When SnZrHf<sub>4</sub>N<sub>8</sub> (Amm2) is calculated with r2SCAN, the volume of the unit cell (28 atoms) is 336.3 Å³.
We ran vdW-DF3-opt2 on SrGa2S4 (Fddd) and found that its conventional cell volume is 5206 Å³ and its number of formula units Z is 32.
We ran PET-OMat-S+D3(BJ) (machine-learned potential) on RhK<sub>2</sub>CsO<sub>2</sub> (I4/mmm) and found that its cell volume (Z = 2) is 281.0 Å³.
We ran r2SCAN+rVV10 on VTa<sub>15</sub>Cr<sub>16</sub>O<sub>88</sub> (R3m) and found that its cell volume (hexagonal axes) is 5018 Å³, its number of atoms in the cell is 360 and its volume per atom is 13.94 Å³.
We ran PBEsol on NiFeB<sub>8</sub> (C2/m) and found that its unit cell volume is 149.0 Å³ and its number of formula units Z is 2.
We ran HSEsol on ZnCu<sub>2</sub>Au (I-4m2) and found that its unit-cell volume (8 atoms) is 107.3 Å³.
We ran LDA on Ge<sub>2</sub>Si (P3m1) and found that its unit-cell volume is 128.3 Å³ and its number of atoms in the cell is 6.
We ran PBEsol on Ta<sub>4</sub>NbTiC<sub>6</sub> (C2/m) and found that its unit-cell volume is 259.0 Å³ and its number of atoms in the cell is 24.
We ran r2SCAN on PaBe<sub>4</sub>N<sub>4</sub> (I4/m) and found that its cell volume is 153.2 Å³ and its number of atoms in the cell is 18.
When Ir<sub>2</sub>BaSb<sub>2</sub> (C2/c) is calculated with r2SCAN+rVV10, the unit cell volume is 496.2 Å³, the number of formula units Z is 4 and the volume per atom is 24.81 Å³.
We ran r2SCAN on Pt2CuAl (P4/mmm) and found that its volume of the unit cell (Z = 1) is 55.00 Å³.
When ordered PbGe<sub>0.5</sub>Sn<sub>0.5</sub> (R-3m) is calculated with PBEsol, the cell volume (hexagonal axes, 24 atoms) is 836.1 Å³.
When PuZn2 (Fd-3m) is calculated with PET-OMat-S (machine-learned potential), the volume of the conventional unit cell (Z = 8) is 455.7 Å³.
When β-MnS is calculated with HSE06, the volume of the unit cell is 177.1 Å³ and the number of atoms in the cell is 8.
We ran r2SCAN on Ru<sub>2</sub>NbGd (P4/mmm) and found that its volume of the unit cell is 71.48 Å³ and its number of formula units Z is 1.
We ran PBE+D3(BJ) on MoWS<sub>4</sub> (Pmmn) and found that its volume of the conventional unit cell is 208.2 Å³ and its number of formula units Z is 2.
When ScBiTe<sub>3</sub> (P2<sub>1</sub>/m) is calculated with r2SCAN+rVV10, the unit cell volume is 672.0 Å³ and the number of formula units Z is 4.
When Hf2Te3Se5 (Pm) is calculated with r2SCAN+SOC, the cell volume (10 atoms) is 278.1 Å³.
We ran r2SCAN on Pd<sub>3</sub>NaH<sub>2</sub> (I4/mmm) and found that its cell volume (Z = 2) is 136.9 Å³.
We ran PET-OMAD-S (machine-learned potential) on InPd<sub>3</sub> (Fmmm) and found that its conventional cell volume (16 atoms) is 250.4 Å³.
We ran SevenNet-0 (machine-learned potential) on IrS<sub>2</sub> (P4<sub>2</sub>/mnm) and found that its unit cell volume (6 atoms) is 105.4 Å³.
We ran r2SCAN+rVV10 on La2Pt2O7 (Fd-3m) and found that its unit-cell volume (88 atoms) is 1161 Å³ and its volume per atom is 13.19 Å³.
When PdAuNb (Cmme) is calculated with r2SCAN, the unit cell volume (Z = 4) is 200.3 Å³.
We ran r2SCAN on IrGdKH<sub>6</sub> (F-43m) and found that its unit cell volume is 409.0 Å³ and its number of atoms in the cell is 36.
We ran r2SCAN on TaRb<sub>2</sub>FrO<sub>4</sub> (I-42m) and found that its unit-cell volume (16 atoms) is 382.6 Å³ and its volume per atom is 23.91 Å³.
When Zn<sub>8</sub>Li<sub>10</sub>N<sub>9</sub> (P31m) is calculated with r2SCAN, the volume of the conventional unit cell is 256.5 Å³ and the number of atoms in the cell is 27.
We ran AM05 on LaVO3 (Pm-3m) and found that its unit-cell volume (Z = 1) is 56.86 Å³.
When Cd3ZnSe3Te (Pmm2) is calculated with MACE-MPA-0 (machine-learned potential), the volume of the conventional unit cell is 240.6 Å³ and the number of formula units Z is 1.
When AgW<sub>5</sub> (Cmmm) is calculated with r2SCAN, the unit cell volume (Z = 2) is 194.1 Å³.
When Sc<sub>2</sub>Ba<sub>3</sub>O<sub>5</sub>Cl<sub>2</sub> (I4/mmm) is calculated with r2SCAN, the conventional cell volume (24 atoms) is 437.5 Å³.
We ran SevenNet-0 (machine-learned potential) on Sn<sub>2</sub>OF<sub>5</sub> (C2/m) and found that its volume of the unit cell is 480.4 Å³ and its number of atoms in the cell is 32.
We ran PBE+D3(BJ) on As<sub>2</sub>Se<sub>3</sub> (P2<sub>1</sub>/c) and found that its unit cell volume is 482.0 Å³ and its number of formula units Z is 4.